orthorhombic AlInAu14 (Amm2, No. 38) was studied in r2SCAN, where its Drude plasma frequency equals 6.39 eV, its RMS Fermi velocity equals 9.80 ×10⁵ m/s, its product of resistivity and mean free path equals 12.5 ×10⁻¹⁶ Ω m², its minimum unscreened plasma frequency equals 6.13 eV, its maximum Drude plasma frequency equals 6.77 eV and its figure of merit ρλ along the optimal transport axis equals 11.3 ×10⁻¹⁶ Ω m².

NiPt5Al2 (Pbam) was studied in r2SCAN, where its Drude plasma frequency equals 3.33 eV, its RMS Fermi velocity equals 3.70 ×10⁵ m/s, its product of resistivity and mean free path equals 18.0 ×10⁻¹⁶ Ω m², its minimum unscreened plasma frequency equals 3.26 eV, its maximum Drude plasma frequency equals 3.39 eV and its figure of merit ρλ along the optimal transport axis equals 16.7 ×10⁻¹⁶ Ω m².

Within r2SCAN, orthorhombic IrZr3S (Cmcm, No. 63) is found to have a Drude plasma frequency of 3.23 eV, an RMS Fermi velocity of 4.48 ×10⁵ m/s, a product of resistivity and mean free path of 22.4 ×10⁻¹⁶ Ω m², a minimum unscreened plasma frequency of 2.35 eV, a maximum Drude plasma frequency of 4.12 eV and a figure of merit ρλ along the optimal transport axis of 15.5 ×10⁻¹⁶ Ω m².

Within r2SCAN, tetragonal Au2Sc3 (P4/mbm, No. 127) is found to have a Drude plasma frequency of 2.14 eV, an RMS Fermi velocity of 2.02 ×10⁵ m/s, a product of resistivity and mean free path of 24.8 ×10⁻¹⁶ Ω m², a minimum unscreened plasma frequency of 1.85 eV, a maximum Drude plasma frequency of 2.63 eV and a figure of merit ρλ along the optimal transport axis of 19.1 ×10⁻¹⁶ Ω m².

Within r2SCAN, Sc5RuIn2 (Pbam) is found to have a Drude plasma frequency of 2.26 eV, an RMS Fermi velocity of 2.47 ×10⁵ m/s, a product of resistivity and mean free path of 25.5 ×10⁻¹⁶ Ω m², a minimum unscreened plasma frequency of 2.10 eV, a maximum Drude plasma frequency of 2.36 eV and a figure of merit ρλ along the optimal transport axis of 23.7 ×10⁻¹⁶ Ω m².

Within r2SCAN, hexagonal VCo2Ge (P63/mmc, No. 194) is found to have a Drude plasma frequency of 2.41 eV, an RMS Fermi velocity of 2.48 ×10⁵ m/s, a product of resistivity and mean free path of 22.6 ×10⁻¹⁶ Ω m², a minimum unscreened plasma frequency of 1.65 eV, a maximum Drude plasma frequency of 2.71 eV and a figure of merit ρλ along the optimal transport axis of 17.4 ×10⁻¹⁶ Ω m².

CrMnB3 (Cmcm) was studied in r2SCAN, where its Drude plasma frequency equals 2.98 eV, its RMS Fermi velocity equals 2.78 ×10⁵ m/s, its product of resistivity and mean free path equals 16.9 ×10⁻¹⁶ Ω m², its minimum unscreened plasma frequency equals 1.85 eV, its maximum Drude plasma frequency equals 3.55 eV and its figure of merit ρλ along the optimal transport axis equals 11.9 ×10⁻¹⁶ Ω m².

Mg3RuPd2Ga3 (P-62m) was studied in r2SCAN, where its Drude plasma frequency equals 4.07 eV, its RMS Fermi velocity equals 5.87 ×10⁵ m/s, its product of resistivity and mean free path equals 18.1 ×10⁻¹⁶ Ω m², its minimum unscreened plasma frequency equals 4.04 eV, its maximum Drude plasma frequency equals 4.11 eV and its figure of merit ρλ along the optimal transport axis equals 17.3 ×10⁻¹⁶ Ω m².

monoclinic Bi2Sn2PtSe2 (C2/m, No. 12) was studied in r²SCAN+rVV10, where its Drude plasma frequency equals 3.29 eV, its RMS Fermi velocity equals 5.13 ×10⁵ m/s, its product of resistivity and mean free path equals 25.0 ×10⁻¹⁶ Ω m², its minimum unscreened plasma frequency equals 2.13 eV, its maximum Drude plasma frequency equals 3.92 eV and its figure of merit ρλ along the optimal transport axis equals 18.0 ×10⁻¹⁶ Ω m².

rhombohedral AuRh8La3 (R-3m, No. 166) was studied in r2SCAN, where its Drude plasma frequency equals 3.35 eV, its RMS Fermi velocity equals 3.39 ×10⁵ m/s, its product of resistivity and mean free path equals 15.8 ×10⁻¹⁶ Ω m², its minimum unscreened plasma frequency equals 2.16 eV, its maximum Drude plasma frequency equals 3.80 eV and its figure of merit ρλ along the optimal transport axis equals 12.5 ×10⁻¹⁶ Ω m².

orthorhombic Ir3TiMg2 (Cmmm, No. 65) was studied in r2SCAN, where its Drude plasma frequency equals 5.53 eV, its RMS Fermi velocity equals 8.16 ×10⁵ m/s, its product of resistivity and mean free path equals 13.8 ×10⁻¹⁶ Ω m², its minimum unscreened plasma frequency equals 5.25 eV, its maximum Drude plasma frequency equals 5.73 eV and its figure of merit ρλ along the optimal transport axis equals 13.3 ×10⁻¹⁶ Ω m².

Within r2SCAN, BaSrCu4Si2 (P-6m2) is found to have a Drude plasma frequency of 4.41 eV, an RMS Fermi velocity of 6.11 ×10⁵ m/s, a product of resistivity and mean free path of 17.6 ×10⁻¹⁶ Ω m², a minimum unscreened plasma frequency of 2.63 eV, a maximum Drude plasma frequency of 5.08 eV and a figure of merit ρλ along the optimal transport axis of 14.3 ×10⁻¹⁶ Ω m².